{"compound": "Al2BaTe4", "space_group": "#87", "method": "r2SCAN+rVV10", "electron density-of-states effective mass [m_0]": 0.65, "CB effective density of states at 300 K [cm⁻³]": 1.3e+19, "splitting between the lowest and second-lowest conduction bands [eV]": 0.72, "m_h [m_0]": 0.83, "valence band DOS mass [m_0]": 1.5, "effective density of states in the valence band at 300 K [cm⁻³]": 4.5e+19}
{"compound": "Ba2LaGaSe5", "space_group": "P-1", "method": "r2SCAN+rVV10", "electron density-of-states effective mass [m_0]": 0.69, "CB effective density of states at 300 K [cm⁻³]": 1.4e+19, "splitting between the lowest and second-lowest conduction bands [eV]": 0.59, "m_h [m_0]": 0.94, "valence band DOS mass [m_0]": 1.3, "effective density of states in the valence band at 300 K [cm⁻³]": 3.9e+19}
{"compound": "BiCa2Na3Sb2Yb", "space_group": "#38", "method": "r2SCAN+rVV10", "electron density-of-states effective mass [m_0]": 0.42, "CB effective density of states at 300 K [cm⁻³]": 6.8e+18, "splitting between the lowest and second-lowest conduction bands [eV]": 0.17, "valence band DOS mass [m_0]": 30, "effective density of states in the valence band at 300 K [cm⁻³]": 4e+21, "ΔE(VB1–VB2) [eV]": 0.00}
{"compound": "Cl6CrNaSc", "space_group": "#15", "method": "r2SCAN+U+rVV10", "electron density-of-states effective mass [m_0]": 15, "CB effective density of states at 300 K [cm⁻³]": 1.4e+21, "energy separation to the next conduction band of the same spin [eV]": 0.00, "energy separation to the opposite-spin conduction band minimum [eV]": 0.46, "valence band DOS mass [m_0]": 15, "effective density of states in the valence band at 300 K [cm⁻³]": 1.5e+21}
{"compound": "AgCuF6Pt", "space_group": "#102", "method": "r²SCAN", "electron density-of-states effective mass [m_0]": 2.2, "CB effective density of states at 300 K [cm⁻³]": 8.4e+19, "splitting between the lowest and second-lowest conduction bands [eV]": 0.00, "m_h [m_0]": 10, "valence band DOS mass [m_0]": 24, "effective density of states in the valence band at 300 K [cm⁻³]": 2.9e+21}
{"compound": "B12Ba8Ga10O41", "space_group": "#2", "method": "r²SCAN", "electron density-of-states effective mass [m_0]": 0.53, "CB effective density of states at 300 K [cm⁻³]": 9.8e+18, "splitting between the lowest and second-lowest conduction bands [eV]": 1.29, "m_h [m_0]": 24, "valence band DOS mass [m_0]": 14, "effective density of states in the valence band at 300 K [cm⁻³]": 1.3e+21}
{"compound": "BrCaCl2Rb", "space_group": "#123", "method": "r2SCAN+rVV10", "electron density-of-states effective mass [m_0]": 0.41, "CB effective density of states at 300 K [cm⁻³]": 6.5e+18, "splitting between the lowest and second-lowest conduction bands [eV]": 0.44, "m_h [m_0]": 2.0, "valence band DOS mass [m_0]": 5.1, "effective density of states in the valence band at 300 K [cm⁻³]": 2.9e+20}
{"compound": "RbLaSnS4", "space_group": "P21/m", "method": "r2SCAN+rVV10", "electron density-of-states effective mass [m_0]": 1.2, "CB effective density of states at 300 K [cm⁻³]": 3.3e+19, "splitting between the lowest and second-lowest conduction bands [eV]": 0.30, "m_h [m_0]": 0.85, "valence band DOS mass [m_0]": 1.9, "effective density of states in the valence band at 300 K [cm⁻³]": 6.7e+19}
{"compound": "ZnCm2TiO6", "space_group": "#14", "method": "r²SCAN", "electron density-of-states effective mass [m_0]": 6.4, "CB effective density of states at 300 K [cm⁻³]": 4e+20, "energy separation to the next conduction band of the same spin [eV]": 0.00, "m_h [m_0]": 10, "valence band DOS mass [m_0]": 18, "effective density of states in the valence band at 300 K [cm⁻³]": 2e+21}
{"compound": "Cu2LuO2ScSe2", "space_group": "#99", "method": "r²SCAN", "electron density-of-states effective mass [m_0]": 3.5, "CB effective density of states at 300 K [cm⁻³]": 1.6e+20, "splitting between the lowest and second-lowest conduction bands [eV]": 0.69, "m_h [m_0]": 0.79, "valence band DOS mass [m_0]": 3.7, "effective density of states in the valence band at 300 K [cm⁻³]": 1.8e+20}
{"compound": "AlBa2LaSe5", "space_group": "#36", "method": "r2SCAN+rVV10", "electron density-of-states effective mass [m_0]": 0.90, "CB effective density of states at 300 K [cm⁻³]": 2.1e+19, "splitting between the lowest and second-lowest conduction bands [eV]": 0.08, "m_h [m_0]": 0.90, "valence band DOS mass [m_0]": 1.4, "effective density of states in the valence band at 300 K [cm⁻³]": 4.2e+19}
{"compound": "C7H9FN2O2", "space_group": "#2", "method": "r2SCAN+rVV10", "electron density-of-states effective mass [m_0]": 3.0, "CB effective density of states at 300 K [cm⁻³]": 1.3e+20, "splitting between the lowest and second-lowest conduction bands [eV]": 0.26, "m_h [m_0]": 13, "valence band DOS mass [m_0]": 10, "effective density of states in the valence band at 300 K [cm⁻³]": 8.3e+20}
{"compound": "BrI2Si", "space_group": "#12", "method": "r2SCAN+rVV10", "electron density-of-states effective mass [m_0]": 1.4, "CB effective density of states at 300 K [cm⁻³]": 4e+19, "splitting between the lowest and second-lowest conduction bands [eV]": 0.47, "m_h [m_0]": 3.0, "valence band DOS mass [m_0]": 6.0, "effective density of states in the valence band at 300 K [cm⁻³]": 3.7e+20}
{"compound": "CsF7Rh2", "space_group": "#15", "method": "r²SCAN", "electron density-of-states effective mass [m_0]": 6.6, "CB effective density of states at 300 K [cm⁻³]": 4.3e+20, "splitting between the lowest and second-lowest conduction bands [eV]": 0.19, "m_h [m_0]": 14, "valence band DOS mass [m_0]": 14, "effective density of states in the valence band at 300 K [cm⁻³]": 1.3e+21}
{"compound": "C10H6AgNO2", "space_group": "#2", "method": "r2SCAN+rVV10", "electron density-of-states effective mass [m_0]": 3.4, "CB effective density of states at 300 K [cm⁻³]": 1.6e+20, "splitting between the lowest and second-lowest conduction bands [eV]": 0.01, "m_h [m_0]": 8.5, "valence band DOS mass [m_0]": 9.7, "effective density of states in the valence band at 300 K [cm⁻³]": 7.6e+20}
{"compound": "MnBr2·4H2O", "space_group": "#14", "method": "r2SCAN+U+rVV10", "electron density-of-states effective mass [m_0]": 0.37, "CB effective density of states at 300 K [cm⁻³]": 5.8e+18, "energy separation to the next conduction band of the same spin [eV]": 0.79, "valence band DOS mass [m_0]": 17, "effective density of states in the valence band at 300 K [cm⁻³]": 1.8e+21, "separation of the two highest valence bands in the VBM spin channel [eV]": 0.00}